Computed values

| formula | symmetry | method | result |
|---|---|---|---|
| tetragonal Pt₂Os₆Ta₅Sc₅ | P4mm | DFT-r2SCAN | unit-cell volume 299.7 Å³; number of atoms in the cell 18; volume per atom 16.65 Å³ |
| cubic MgH₂ | Pa3̄ | DFT-PBEsol | unit cell volume (12 atoms) 109.4 Å³; volume per atom 9.113 Å³ |
| Hf2Ta2O9 | P-1 | DFT-r2SCAN | unit cell volume 267.0 Å³; number of formula units Z 2 |
| wurtzite ZnS | - | DFT (LDA) | unit-cell volume (4 atoms) 74.85 Å³ |
| orthorhombic RbBC₇ | Amm2 | DFT-PBEsol | conventional cell volume (Z = 2) 247.8 Å³ |
| orthorhombic PdBa₂O₃ | Immm | DFT-r2SCAN | cell volume 210.1 Å³; number of formula units Z 2 |
| orthorhombic GeTe | Pnma | DFT (LDA) | cell volume 203.6 Å³; number of atoms in the cell 8 |
| L12 Fe3Pt | Pm-3m | DFT-PBEsol | unit-cell volume (4 atoms) 49.50 Å³; volume per atom 12.38 Å³ |
| rhombohedral Ga₃In₂As₅ | R3m | DFT (LDA) | unit-cell volume (hexagonal axes) 731.1 Å³; number of formula units Z 3; volume per atom 24.37 Å³ |
| Mg3ZnSe4 | P-43m | PET-MAD-S 1.6 (machine-learned potential) | unit cell volume 203.3 Å³; number of atoms in the cell 8; volume per atom 25.41 Å³ |
| rhombohedral ZnAu₄ | R3̄m | DFT-PBEsol | cell volume V (hexagonal axes) 246.5 Å³; number of formula units Z 3; volume per atom 16.44 Å³ |
| cubic Mn₃LaO₄ | Pm3̄n | SevenNet-0 (machine-learned potential) | conventional cell volume (Z = 2) 218.9 Å³ |
| Ba3SnTa2O9 | P63/m | r²SCAN+rVV10 | unit cell volume 483.9 Å³; number of formula units Z 2 |
| rhombohedral NbAgO₃ | R3c | r²SCAN+rVV10 | unit-cell volume (hexagonal axes) 363.6 Å³; number of formula units Z 6; volume per atom 12.12 Å³ |
| NbWB2 | Amm2 | DFT-HSE06 | unit cell volume 85.74 Å³; number of atoms in the cell 8; volume per atom 10.72 Å³ |
| tetragonal SrHF | P4/nmm | DFT-HSE06 | conventional cell volume 99.54 Å³; number of formula units Z 2 |
| hcp Ru | P6₃/mmc | DFT-r2SCAN | cell volume (2 atoms) 27.10 Å³; volume per atom 13.55 Å³ |
| cassiterite (SnO₂) | - | DFT-PBE | unit-cell volume 75.22 Å³; number of atoms in the cell 6; volume per atom 12.54 Å³ |
| orthorhombic SiS2 | Ibam | r²SCAN+rVV10 | volume of the unit cell 292.0 Å³; number of formula units Z 4 |
| tetragonal ordered Cd₀.₄Zn₀.₆O | I4̄m2 | DFT-PBEsol | conventional cell volume (20 atoms) 266.7 Å³ |
| WF5 | C2/c | r²SCAN+U+rVV10 | unit cell volume (Z = 4) 315.1 Å³; volume per atom 13.13 Å³ |
| DyVO4 | I41/amd | r²SCAN, at 300 K with vibrations | unit cell volume (24 atoms) 319.9 Å³ |
| B11 AgTi | - | MACE-MPA-0 (machine-learned potential) | volume of the conventional unit cell (4 atoms) 70.38 Å³ |
| monoclinic Li₆P₂Te₇Se | Pm | BLYP | unit-cell volume 509.2 Å³; number of formula units Z 1 |